AuCu5Zn2 (Pbam), Ni substituting for Au, 1 in 4
functional: r2SCAN+rVV10
density of states within about 0.4 eV of the Fermi level: 0.290 states/eV per atom